Formula	Symmetry	Functional	Result
B4 MgSe	-	PET-OMat-S (machine-learned potential)	unit cell volume 107.8 Å³; number of atoms in the cell 4
ScY6GaN8	P3m1	DFT (r2SCAN)	unit cell volume 257.5 Å³; number of atoms in the cell 16; volume per atom 16.09 Å³
Pd2ZrGa	Fm-3m	SCAN	unit cell volume (Z = 4) 261.0 Å³
Zn3P2	Pn-3m	DFT (LDA)	unit cell volume (10 atoms) 170.8 Å³
Sn2Ge2STe2Se	#6	r2SCAN+rVV10	unit cell volume (8 atoms) 219.3 Å³
B2 AuLu	-	MS2	unit cell volume 42.01 Å³; number of formula units Z 1
HgZn3STe3	#38	MACE-MPA-0 (machine-learned potential)	unit cell volume 463.8 Å³; number of formula units Z 2; volume per atom 28.99 Å³
TaIrCu4	#216	DFT (r2SCAN)	unit cell volume (Z = 4) 301.3 Å³; volume per atom 12.55 Å³
Ti3Pb	#63	DFT (r2SCAN)	unit cell volume (Z = 4) 294.1 Å³
Ag11V6O26	#2	r2SCAN+U	unit cell volume 595.1 Å³; number of formula units Z 1
GdNi2B2C	#139	DFT-PBEsol	unit cell volume (12 atoms) 127.9 Å³
NaFe5F12	#65	PBE+U	unit cell volume 463.3 Å³; number of atoms in the cell 36
InTlBr6	#148	DFT-PBEsol	unit cell volume (hexagonal axes) 715.6 Å³; number of formula units Z 3
Sr2Ag2Bi2Se3S3	#6	DFT (r2SCAN)	unit cell volume 314.9 Å³; number of atoms in the cell 12; volume per atom 26.24 Å³
CdHgSTe	#123	PET-MAD-S 1.6 (machine-learned potential)	unit cell volume 98.97 Å³; number of atoms in the cell 4; volume per atom 24.74 Å³
Ti5AlPb2	#140	DFT-PBEsol	unit cell volume 579.0 Å³; number of formula units Z 4; volume per atom 18.09 Å³